DFT results

Formula; Symmetry; Case; Functional; Remark; Result
AuCl3; #14; (001) plane strained biaxially by +0.75%; GW (G0W0 from r²SCAN); -; calculated E_gap 3.16 eV
Mg3ZnO4; #47; native O interstitial (O_i); r²SCAN with HSE06 band edges; -; "ZPL energy for hole capture by the -1 charge state 3.93 eV; lattice reorganization energy λ (h⁺ capture, initial q = -1) 2.46 eV; luminescence peak if a centre of charge -1 captures a hole radiatively 1.47 eV; full width at half maximum of the emission band at 300 K for hole capture at charge -1 0.96 eV"
AgGa2Te3I; #8; -; r²SCAN+rVV10 shifted to the HSE06 gap; -; "b-axis refractive index at 589 nm 2.92; RI at 589 nm (9° from the c axis) 3.17; refractive index at 589 nm nearly normal to the bc plane 3.25"
RuIrTe4; #10; -; DFT-r2SCAN; -; formation energy per atom -0.31 eV/atom
KLa3PdPtTe3; #164; -; r²SCAN+rVV10; -; calculated E_gap 0.00 eV
Sr4TmO(BO3)3; Cm; (010) surface; r²SCAN+rVV10; "from the mean of two faces 1.1 eV apart; a learned potential puts a cut that couldn't be used 0.37 J/m² lower; 4f levels left out"; "surface semilocal EA 1.16 eV; surface ionisation potential from a semi-local functional 5.82 eV"
Sr4Nb2O9; P63/m; Sr vacancy, site 4f at 1/3 2/3 0.14; r²SCAN with HSE06 band edges; further charges may be stable; "zero-phonon transition energy for electron capture by the q = -1 defect 3.66 eV; mean phonon energy ħω for electron capture at q = -1 56 meV; Huang–Rhys factor (lower bound) for electron capture in the -1 charge state 23.7; classical activation energy for non-radiative electron capture by a centre of charge -1 1.04 eV; peak photon energy emitted if electron capture by the -1 charge state is radiative 2.34 eV"
Ca2CoIr2; #71; -; DFT-r2SCAN; -; "first-neighbor distance r(Ir–Ir) 2.47 angstrom; shortest Co–Ir distance 2.51 angstrom; shortest Ca–Ir distance 3.05 angstrom"